r²SCAN+rVV10 run on C23H27BrO4 (space group P1) finished: calculated direct band gap = 2.88 eV
DFT (PBEsol) run on SrNi2Si2 (space group I4/mmm) finished: density of states within about 0.2 eV of the Fermi energy = 0.611 states/eV per atom, arithmetic mean of the Voigt and Reuss shear moduli = 54.45 GPa, modulus of elasticity (Hill average) = 136.0 GPa, second-order elastic constant C11 = 196.8 GPa, second-order elastic constant C12 = 44.21 GPa, second-order elastic constant C13 = 61.22 GPa
DFT (r2SCAN) run on Sc5Hf6N12 (space group P-3m1), (0001) facet (remark: on (0001), O next to Hf, H to N) finished: adsorption energy ΔE_ads of H2O dissociated into neighboring fragments, calculated with r2SCAN = -1.49 eV
DFT (PBEsol) run on SrCaBi2O6 (space group R3), (10-10) biaxial strain, ε = -0.75% finished: lowest zone-centre optic mode frequency (negative when imaginary) = 93.67 cm⁻¹, average ε∞ = 5.136, mean long-wavelength refractive index = 2.266
DFT (r2SCAN) run on Ni2AgS4 (space group P2/m), (001) biaxial strain, ε = -1.6% finished: atomic volume = 16.8 Å3/atom
r²SCAN+rVV10 run on magnesium tin nitride (space group Pmc21) finished: magnetic moment per atom = 0.00 μ_B/atom
r²SCAN+rVV10 run on Ba2SbTeSe5 (space group Cmc21) finished: volumetric mass density = 5.42 g/cm^3
r²SCAN+rVV10 and r²SCAN run on CaGa2Se4 (space group Cccm) finished: Fröhlich polaron constant α of conduction electrons = 0.985, conduction-band polaron binding energy = 28 meV, conduction-band polaron mass = 0.43 m₀, average ħω_LO = 28 meV
hybrid DFT (HSE06) run on Na2LaPuSe4 (space group P2/m) finished: calculated Eg = 2.45 eV
r²SCAN+rVV10 and r²SCAN run on defect chalcopyrite ZnGa2Te4 (space group I-4) finished: average ħω_LO = 24 meV
DFT (r2SCAN) run on Sr3GaRhO6 (space group R-3c) finished: E_above_hull = 0.0 meV atom⁻¹, atomisation energy per atom = 5.20 eV/atom, volumetric mass density = 6.06 g/cm^3
hybrid DFT (HSE06) run on corundum (aluminum oxide), F–N defect pair (F_O–N_O) (remark: F_O–N_O(+4) may not be converged; the host may rearrange around F_O–N_O(+4); N_O(+4) may not be converged) finished: E_bind (energy cost of separating the pair) for EF at the VBM = -1.16 eV
DFT (r2SCAN) run on BaNiGa2 (space group Cmcm) finished: G = 28.5 GPa, tensile modulus = 73.7 GPa, ν = 0.29, volumetric mass density = 6.35 g/cm^3, modulus of hydrostatic compression = 57.5 GPa, universal anisotropic index = 0.72
r²SCAN+rVV10 run on CoGaTaS5 (space group P3m1) (remark: the magnetic order is undecided) finished: largest local moment = 0.21 μB, spontaneous magnetization = 0.04 T, abs((N_↑ − N_↓)/(N_↑ + N_↓)) at EF = 41 %, energy change from FM to the most stable non-FM ordering = 0.0 meV per magnetic atom
r²SCAN+rVV10 run on Sc4SnSbTe2 (space group P2/m) finished: second-order elastic constant C44 = 55.3 GPa, second-order elastic constant C55 = 55.1 GPa, second-order elastic constant C66 = 41.2 GPa, second-order elastic constant C15 = -18.1 GPa, second-order elastic constant C25 = 18.3 GPa, second-order elastic constant C35 = 0.0 GPa
hybrid DFT (HSE06) run on HoAgZrS4 (space group Imma) (remark: 4f levels left out) finished: calculated direct band gap = 1.43 eV